Simulation summary

r²SCAN predicts that BePrRbF6 in P21/m has a nearest neighbours (Be–F) of 1.54 Å, a nearest neighbours (Pr–F) of 2.38 Å and a nearest neighbours (Rb–F) of 2.86 Å. r²SCAN gives KPH2S2 in C2/c a nearest neighbours (P–H) of 1.41 Å, a nearest neighbours (P–S) of 2.00 Å and a nearest neighbours (K–S) of 3.22 Å. r²SCAN gives AlZn3Au4Ca2 in P-4m2 a nearest neighbours (Au–Zn) of 2.51 Å, a nearest neighbours (Au–Al) of 2.59 Å and a nearest neighbours (Ca–Zn) of 3.30 Å. r2SCAN+rVV10 predicts that NbCuCs2Se4 in Fddd has a nearest neighbours (Nb–Se) of 2.41 Å, a nearest neighbours (Cu–Se) of 2.44 Å and a nearest neighbours (Cs–Se) of 3.66 Å. r2SCAN+U predicts that CuPbLi2F8 in Cmmm has a nearest neighbours (Cu–F) of 1.86 Å, a nearest neighbours (Li–F) of 1.97 Å and a nearest neighbours (Pb–F) of 2.03 Å. r²SCAN predicts that Ga2IrRhLa in P4/nmm has a nearest neighbours (Rh–Ga) of 2.48 Å, a nearest neighbours (Ir–Ga) of 2.51 Å and a nearest neighbours (La–Rh) of 3.26 Å. r²SCAN gives Mg4YLa15 in P4/mmm a nearest neighbours (La–La) of 3.62 Å, a nearest neighbours (La–Mg) of 3.64 Å and a nearest neighbours (La–Y) of 3.66 Å. r²SCAN gives Sn3La6N2 in I4/mmm a nearest neighbours (La–N) of 2.34 Å and a nearest neighbours (La–Sn) of 3.36 Å. r²SCAN predicts that Cr3Ba2As2O2 in I4/mmm has a nearest neighbours (Cr–O) of 2.04 Å, a nearest neighbours (Cr–As) of 2.54 Å and a nearest neighbours (Ba–O) of 2.75 Å. r²SCAN gives PaTlLiS4 in P21/m a nearest neighbours (Li–S) of 2.33 Å, a nearest neighbours (Pa–S) of 2.59 Å and a nearest neighbours (Tl–S) of 2.99 Å. r2SCAN+rVV10 gives Rb2AuBi in Cmcm a nearest neighbours (Au–Bi) of 2.74 Å and a nearest neighbours (Rb–Au) of 3.57 Å. r²SCAN predicts that Pt2HfCaAs2 in P63/mmc has a nearest neighbours (Pt–As) of 2.49 Å, a nearest neighbours (Hf–Pt) of 2.82 Å and a nearest neighbours (Ca–As) of 3.04 Å. r²SCAN predicts that PtIrYGe2 in P4/nmm has a nearest neighbours (Ir–Ge) of 2.38 Å, a nearest neighbours (Pt–Ge) of 2.53 Å and a nearest neighbours (Y–Ge) of 3.21 Å. r²SCAN predicts that Rh2SrAs2 in P21/c has a nearest neighbours (Rh–As) of 2.39 Å and a nearest neighbours (Sr–As) of 3.19 Å. r²SCAN predicts that InAg2F5 in Pnma has a nearest neighbours (In–F) of 2.08 Å and a nearest neighbours (Ag–F) of 2.43 Å. r²SCAN gives NiCePN in P4/nmm a nearest neighbours (P–N) of 1.72 Å, a nearest neighbours (Ni–P) of 2.22 Å and a nearest neighbours (Ce–N) of 2.41 Å. r2SCAN+rVV10 predicts that BaNaSbS3 in P21/c has a nearest neighbours (Sb–S) of 2.42 Å, a nearest neighbours (Na–S) of 2.77 Å and a nearest neighbours (Ba–S) of 3.13 Å. r²SCAN gives Fe8V in I4/mmm a nearest neighbours (Fe–Fe) of 2.46 Å and a nearest neighbours (V–Fe) of 2.49 Å. r²SCAN gives SnFeRh2 in I4/mmm a nearest neighbours (Rh–Fe) of 2.71 Å and a nearest neighbours (Rh–Sn) of 2.71 Å. r²SCAN predicts that Ba2AmB2O6 in C2/m has a nearest neighbours (B–O) of 1.38 Å, a nearest neighbours (Am–O) of 2.47 Å and a nearest neighbours (Ba–O) of 2.80 Å. r²SCAN predicts that RuH in Fm-3m has a nearest neighbours (Ru–H) of 1.98 Å. r²SCAN gives Ni5O6 in C2/m a nearest neighbours (Ni–O) of 1.87 Å. r2SCAN+rVV10 gives C12H12FeO6 in P21/c a nearest neighbours (H–O) of 0.97 Å, a nearest neighbours (H–C) of 1.08 Å, a nearest neighbours (C–O) of 1.27 Å, a nearest neighbours (C–C) of 1.35 Å and a nearest neighbours (Fe–O) of 2.06 Å. r2SCAN+rVV10 gives MnCaTe2 in P-3m1 a nearest neighbours (Mn–Te) of 2.94 Å and a nearest neighbours (Ca–Te) of 3.15 Å.